First-principles data

We ran r2SCAN+rVV10 on Ba<sub>2</sub>Ir<sub>3</sub>Ge<sub>3</sub> (space group #193) and found that its compression modulus is 85 GPa.